Crystal & Space group & Case & Functional & Surface electron affinity [eV] \\
\hline
GaCrTeO6 & P4_2nm, No. 102 & (101) surface plane, top layer O, then Cr, from the bulk band edges & HSE06 hybrid DFT & 3.73 \\